First-principles data

compound & space group & theory & result \\
\hline
beta-Si$_3$N$_4$ & - & non-SCC DFTB (tight binding) & volume of the unit cell 146.5 Å³; number of formula units Z 2 \\
Pd4CuSn & C2/m & r²SCAN & volume of the unit cell 182.4 Å³; number of formula units Z 2; volume per atom 15.20 Å³ \\